Y2FeAu [P4/mmm] (-0.75% (001) biaxial strain) was studied in PBEsol, where its Fermi-surface average of v_F equals 3.625 10⁵ m/s and its average in-plane normal stress (+ tensile, − compressive) equals 0.649 GPa.
Within HSE06, Zr3Te [Pm-3m] (remark: doubtful) is found to have a Fermi-surface average of v_F of 3.908 10⁵ m/s.
Pt2CdGa [P4/mmm] was studied in AM05 (remark: doubtful), where its Fermi-surface average of v_F equals 7.539 10⁵ m/s.
Cu2AgZn [P4/mmm] was studied in r2SCAN (remark: doubtful), where its Fermi-surface average of v_F equals 10.76 10⁵ m/s.